DFT results

r2SCAN gives Al₄LaRhSi₂ [R3̄m] a unit-cell volume (hexagonal axes, Z = 3) of 474.2 Å³.